Calculated properties

rhombohedral TiCu (No. 166) by EAM (force field) (remark: doubtful: it relaxed to a cell whose proportions differ from the given one's by over 8%) => unit-cell volume (hexagonal axes, Z = 3) 90.15 Å³
orthorhombic K₅SbO₄Br₂ (No. 38) by r²SCAN+rVV10 => unit cell volume 571.2 Å³, number of atoms in the cell 24
La2Pd3Ga5 (Ibam) by r²SCAN => unit cell volume (40 atoms) 781.6 Å³, volume per atom 19.54 Å³
α-ZnP₂ (No. 96) by LDA => unit cell volume 454.2 Å³, number of formula units Z 8, volume per atom 18.93 Å³